Computed values

| compound | symmetry | method | remark | Pugh's ratio B/G | longitudinal speed of sound [km/s] | transverse elastic wave velocity vt [km/s] | Debye sound velocity vD [km/s] | Debye temperature θD [K] | minimum phonon thermal conductivity [W/(m K)] | expt. |
|---|---|---|---|---|---|---|---|---|---|---|
| Sr2NbO3N | Cmcm | r2SCAN meta-GGA | - | 1.83 | 6.58 | 3.70 | 4.12 | 499 | 1.3 | - |
| La4Bi2AsN2 | C2/m | r²SCAN+rVV10 | metallic, and in good metals electrons carry most of the heat | 1.92 | 3.17 | 1.76 | 1.96 | 186 | 0.38 | - |
| strontium yttrium tantalate | C2/m | r2SCAN meta-GGA | - | 2.05 | 6.25 | 3.40 | 3.79 | 467 | 1.2 | - |
| ferric molybdate | P-1 | r²SCAN+U | - | 1.90 | 4.70 | 2.61 | 2.91 | 353 | 0.92 | Fe2Mo3O12 (P21/c): Debye temperature = 250 K (Mossbauer) |
| Sc2NiPtC | P4/mmm | r2SCAN meta-GGA | metallic, and in good metals electrons carry most of the heat | 2.15 | 5.56 | 2.98 | 3.32 | 402 | 1.1 | - |
| Sr8Zn2Ga | C2/m | r2SCAN meta-GGA | metallic, and in good metals electrons carry most of the heat | 1.89 | 2.95 | 1.64 | 1.83 | 160 | 0.30 | - |
| Ru5CuAl6 | Immm | r2SCAN meta-GGA | metallic, and in good metals electrons carry most of the heat | 1.78 | 6.83 | 3.87 | 4.31 | 542 | 1.5 | - |
| C6H7BrO4 | P2_1 | r²SCAN+rVV10 | - | 1.69 | 3.05 | 1.76 | 1.95 | 268 | 0.78 | - |
| NiCo3O8 | R-3m | r²SCAN+U+rVV10 | - | 1.75 | 5.33 | 3.03 | 3.37 | 468 | 1.4 | - |
| InSnSbSe | R3m | r²SCAN+rVV10 | metallic, and in good metals electrons carry most of the heat | 2.37 | 3.07 | 1.59 | 1.78 | 168 | 0.35 | - |
| BaAg2SiTeSe3 | P1 | r²SCAN+rVV10 | - | 2.37 | 3.16 | 1.64 | 1.83 | 182 | 0.40 | - |
| gadolinium tungstate | C2/c | r2SCAN meta-GGA | - | 2.04 | 4.10 | 2.23 | 2.49 | 309 | 0.83 | - |